Simulation summary

At the r²SCAN level, BaMgAg4Zn2 (space group R-3m) shows a DOS at E_F of 0.44 per eV per atom.
According to r²SCAN, AlNb4Sb2 (space group I4/mcm) has a DOS at E_F of 0.29 per eV per atom.
According to r2SCAN+U, Y2FeO5 (space group Pnma) has a DOS at E_F of 0.062 per eV per atom.
At the r2SCAN+rVV10 level, PuCe2Cs2S6 (space group C2/m) shows a DOS at E_F of 1.14 per eV per atom.
According to r²SCAN, Pa2RhC2 (space group I4/mmm) has a DOS at E_F of 0.52 per eV per atom.
At the r²SCAN level, TiCo2Ni6 (space group C2/m) shows a DOS at E_F of 0.99 per eV per atom.
At the r²SCAN level, Au5Ca2Ge2 (space group P4/mmm) shows a DOS at E_F of 0.25 per eV per atom.
At the r²SCAN level, Fe2Ni5Rh5 (space group C2/m) shows a DOS at E_F of 0.80 per eV per atom.
According to r²SCAN, Cu3SrSb2 (space group C2/m) has a DOS at E_F of 0.24 per eV per atom.
According to r²SCAN, Sc6PdCu2 (space group Immm) has a DOS at E_F of 0.86 per eV per atom.
At the r²SCAN level, La4Ni2Hg3 (space group P2/m) shows a DOS at E_F of 0.68 per eV per atom.
According to r²SCAN, ZnPt9Ta2 (space group P4/mmm) has a DOS at E_F of 0.091 per eV per atom.
According to r²SCAN, BiPtTi6 (space group Pm-3) has a DOS at E_F of 0.69 per eV per atom.
According to r²SCAN, Ga4LaNa (space group P-6m2) has a DOS at E_F of 0.045 per eV per atom.
At the r²SCAN level, SmMgPd (space group P-62m) shows a DOS at E_F of 0.76 per eV per atom.
According to r²SCAN, Pt2Mg5La (space group Immm) has a DOS at E_F of 0.51 per eV per atom.
At the r²SCAN level, AlPt2Pd8 (space group C2/m) shows a DOS at E_F of 1.24 per eV per atom.
At the r²SCAN level, Al2GaLa (space group Amm2) shows a DOS at E_F of 0.32 per eV per atom.
According to r²SCAN, SrMgZnSn2 (space group I-4m2) has a DOS at E_F of 0.27 per eV per atom.
According to r²SCAN, Ru7Lu4Ge6 (space group Im-3m) has a DOS at E_F of 0.67 per eV per atom.
According to r²SCAN, Au3MgLa2Ge4 (space group P-4m2) has a DOS at E_F of 0.37 per eV per atom.
According to r²SCAN, Pt2USi2 (space group C2/m) has a DOS at E_F of 0.49 per eV per atom.
According to r²SCAN, CaNi4Si4 (space group I4/m) has a DOS at E_F of 0.16 per eV per atom.
According to r²SCAN, CaSr9Si6 (space group I4/m) has a DOS at E_F of 0.21 per eV per atom.
At the r²SCAN level, Sc8Te4Se3S (space group R-3m) shows a DOS at E_F of 0.43 per eV per atom.
At the r²SCAN level, Au3PtCa3 (space group C2/m) shows a DOS at E_F of 0.31 per eV per atom.
According to r²SCAN, MgSc3N (space group Pm-3m) has a DOS at E_F of 0.77 per eV per atom.
At the r²SCAN level, Ga2Ir2MgCa (space group P-3m1) shows a DOS at E_F of 0.31 per eV per atom.
At the r²SCAN level, Al2Ca3Ge3 (space group Pnma) shows a DOS at E_F of 0.034 per eV per atom.
According to r²SCAN, PtCa2Ge2Si (space group Fmmm) has a DOS at E_F of 0.34 per eV per atom.
According to r²SCAN, GaMnHf2 (space group P4/mmm) has a DOS at E_F of 0.19 per eV per atom.
At the r²SCAN level, CuPdZrMg (space group F-43m) shows a DOS at E_F of 0.73 per eV per atom.